First-principles data

compound  space group  theory  remark  total spin moment [μB/formula unit]
Fe13SnY6  I4/mcm  r2SCAN  the magnetic order is undecided  0.00
MnFe2O4  Cm  r2SCAN  -  4.1
BrCrLiP  P3m1  PBEsol  another spin order may be lower  3.0
K2ZnPdF6  Fm-3m  r2SCAN  -  0.00